First-principles data

We ran r2SCAN with spin–orbit coupling on n-type conduction in ordered Ga0.5Al0.5O [R-3m] (remark: The undoped crystal's own electrons and holes change the coefficient by 10 μV/K or more up to 10²⁰ per cm³ at 300 K, up to 10²⁰ at 600 K and up to 10²⁰ at 900 K, and the second set's often at heavier doping and lower temperature too. Those values, of which some even have their sign reversed, hang on the overlap, and on giving electrons and holes the same relaxation time. r2SCAN can close a real gap. HSE06 gives these bands a gap of 0.08 eV) and found that its Seebeck coefficient at 600 K and a carrier concentration of 1e+18 cm⁻³ is 55 μV K⁻¹, its Seebeck coefficient at 600 K and a carrier concentration of 1e+19 cm⁻³ is 48 μV K⁻¹, its Seebeck coefficient at 600 K and a carrier concentration of 1e+20 cm⁻³ is -44 μV K⁻¹ and its Seebeck coefficient at 600 K and a carrier concentration of 1e+21 cm⁻³ is -89 μV K⁻¹.
We ran HSE06 with spin–orbit coupling on holes in the valence band of perovskite rubidium calcium hydride and found that its Seebeck coefficient at 600 K and a carrier concentration of 1e+18 cm⁻³ is 864 μV K⁻¹, its Seebeck coefficient at 600 K and a carrier concentration of 1e+19 cm⁻³ is 666 μV K⁻¹, its Seebeck coefficient at 600 K and a carrier concentration of 1e+20 cm⁻³ is 468 μV K⁻¹ and its Seebeck coefficient at 600 K and a carrier concentration of 1e+21 cm⁻³ is 272 μV K⁻¹.
We ran HSE06 with spin–orbit coupling on holes in YAuO2 [R-3m] and found that its Seebeck coefficient at 600 K and a carrier concentration of 1e+18 cm⁻³ is 810 μV K⁻¹, its Seebeck coefficient at 600 K and a carrier concentration of 1e+19 cm⁻³ is 612 μV K⁻¹, its Seebeck coefficient at 600 K and a carrier concentration of 1e+20 cm⁻³ is 414 μV K⁻¹ and its Seebeck coefficient at 600 K and a carrier concentration of 1e+21 cm⁻³ is 218 μV K⁻¹.
We ran HSE06 with spin–orbit coupling on holes in AgO [I41/a] and found that its Seebeck coefficient at 600 K and a carrier concentration of 1e+18 cm⁻³ is 730 μV K⁻¹, its Seebeck coefficient at 600 K and a carrier concentration of 1e+19 cm⁻³ is 544 μV K⁻¹, its Seebeck coefficient at 600 K and a carrier concentration of 1e+20 cm⁻³ is 347 μV K⁻¹ and its Seebeck coefficient at 600 K and a carrier concentration of 1e+21 cm⁻³ is 163 μV K⁻¹.
We ran r2SCAN with spin–orbit coupling on holes in Ba4MgSi2N6 [Fddd] and found that its Seebeck coefficient at 600 K and a carrier concentration of 1e+18 cm⁻³ is 768 μV K⁻¹, its Seebeck coefficient at 600 K and a carrier concentration of 1e+19 cm⁻³ is 569 μV K⁻¹, its Seebeck coefficient at 600 K and a carrier concentration of 1e+20 cm⁻³ is 371 μV K⁻¹ and its Seebeck coefficient at 600 K and a carrier concentration of 1e+21 cm⁻³ is 171 μV K⁻¹.
We ran r2SCAN with spin–orbit coupling on n-type conduction in SrBa5S6 [C2/m] and found that its Seebeck coefficient at 600 K and a carrier concentration of 1e+18 cm⁻³ is -592 μV K⁻¹, its Seebeck coefficient at 600 K and a carrier concentration of 1e+19 cm⁻³ is -394 μV K⁻¹, its Seebeck coefficient at 600 K and a carrier concentration of 1e+20 cm⁻³ is -204 μV K⁻¹ and its Seebeck coefficient at 600 K and a carrier concentration of 1e+21 cm⁻³ is -59 μV K⁻¹.
When holes in Y4Si2O7S3 [I41/amd] is calculated with hybrid DFT (HSE06), the Seebeck coefficient at 600 K and a carrier concentration of 1e+18 cm⁻³ is 657 μV K⁻¹, the Seebeck coefficient at 600 K and a carrier concentration of 1e+19 cm⁻³ is 459 μV K⁻¹ and the Seebeck coefficient at 600 K and a carrier concentration of 1e+20 cm⁻³ is 267 μV K⁻¹.
We ran r2SCAN with spin–orbit coupling on holes in the valence band of InTe2Se [P21/m] (remark: The undoped crystal's own electrons and holes change the coefficient by 10 μV/K or more up to 10²¹ per cm³ at 300 K, up to 10²¹ at 600 K and up to 10²¹ at 900 K, and the second set's often at heavier doping and lower temperature too. Those values, of which some even have their sign reversed, hang on the overlap, and on giving electrons and holes the same relaxation time. r2SCAN can close a real gap) and found that its Seebeck coefficient at 600 K and a carrier concentration of 1e+18 cm⁻³ is 0 μV K⁻¹, its Seebeck coefficient at 600 K and a carrier concentration of 1e+19 cm⁻³ is 0 μV K⁻¹, its Seebeck coefficient at 600 K and a carrier concentration of 1e+20 cm⁻³ is -1 μV K⁻¹ and its Seebeck coefficient at 600 K and a carrier concentration of 1e+21 cm⁻³ is -3 μV K⁻¹.
We ran HSE06 with spin–orbit coupling on electrons in PN2H [P212121] and found that its Seebeck coefficient at 600 K and a carrier concentration of 1e+18 cm⁻³ is -641 μV K⁻¹, its Seebeck coefficient at 600 K and a carrier concentration of 1e+19 cm⁻³ is -444 μV K⁻¹, its Seebeck coefficient at 600 K and a carrier concentration of 1e+20 cm⁻³ is -259 μV K⁻¹ and its Seebeck coefficient at 600 K and a carrier concentration of 1e+21 cm⁻³ is -101 μV K⁻¹.
We ran r2SCAN with spin–orbit coupling on holes in the valence band of tungsten dinitride (WN2) [Fd-3m] (remark: The undoped crystal's own electrons and holes change the coefficient by 10 μV/K or more up to 10¹⁸ per cm³ at 900 K, and the second set's often at heavier doping and lower temperature too. Those values hang on the gap, and on giving electrons and holes the same relaxation time. r2SCAN usually makes a gap too narrow. HSE06 gives these bands a gap of 1.36 eV) and found that its Seebeck coefficient at 600 K and a carrier concentration of 1e+18 cm⁻³ is 691 μV K⁻¹, its Seebeck coefficient at 600 K and a carrier concentration of 1e+19 cm⁻³ is 493 μV K⁻¹, its Seebeck coefficient at 600 K and a carrier concentration of 1e+20 cm⁻³ is 295 μV K⁻¹ and its Seebeck coefficient at 600 K and a carrier concentration of 1e+21 cm⁻³ is 103 μV K⁻¹.
We ran HSE06 with spin–orbit coupling on n-type conduction in silver arsenate (Ag3AsO4) [C2/c] and found that its Seebeck coefficient at 600 K and a carrier concentration of 1e+18 cm⁻³ is -485 μV K⁻¹, its Seebeck coefficient at 600 K and a carrier concentration of 1e+19 cm⁻³ is -289 μV K⁻¹ and its Seebeck coefficient at 600 K and a carrier concentration of 1e+20 cm⁻³ is -117 μV K⁻¹.
When n-type conduction in OsBa2H6 [Fm-3m] is calculated with HSE06 with spin–orbit coupling, the Seebeck coefficient at 600 K and a carrier concentration of 1e+18 cm⁻³ is -762 μV K⁻¹, the Seebeck coefficient at 600 K and a carrier concentration of 1e+19 cm⁻³ is -564 μV K⁻¹, the Seebeck coefficient at 600 K and a carrier concentration of 1e+20 cm⁻³ is -365 μV K⁻¹ and the Seebeck coefficient at 600 K and a carrier concentration of 1e+21 cm⁻³ is -163 μV K⁻¹.